Calculated properties

1. Zr2Pd2AlSb (I-42d): r2SCAN with spin–orbit coupling spin splitting ΔE_VB 0.00 meV, conduction-band spin splitting Δ_c 0.00 meV, linear spin-splitting coefficient of the conduction band 0.12 eV Å
2. (201) AlPd2La2 surface (C2/c): DFT (r2SCAN) γ_surf 1.0 J/m2
3. (001) AuAgTa surface (P4/nmm), top layer Ag, then Au: DFT (r2SCAN) outward displacement of the outermost Ag atoms relative to the slab centre -0.04 Å
4. Au5AgMg2 (I4/mmm): DFT (r2SCAN) average Bader charge of Mg 1.64 e, average Bader charge of Ag -0.12 e, average Bader charge of Au -0.63 e
5. Ba8Sb3PI4 (R-3m): r2SCAN+rVV10 ΔE_hull 10 meV atom⁻¹, E_coh 3.89 eV/atom, ρ 4.73 g/cm3, E_form (SOC) -1.665 eV/atom
6. WC(11-20) (P-6m2) on ZrO2(210) (Pca21): r2SCAN+rVV10 (remark: this method failed a lab check: work of separation) ideal work of separation (W_sep) 2.26 J/m2
7. Bi2AuPt (R-3m), neutral Bi vacancy (V(Bi)), periodic cell with 28 atoms: AM05 average DOS within approximately ±0.4 eV of the Fermi level 0.496 states/eV per atom
8. Mn7F12 (R-3): hybrid DFT (HSE06) calculated direct gap E_g^dir 2.78 eV, ρ 3.56 g/cm3, energy above the lowest-energy combination of other phases 163 meV atom⁻¹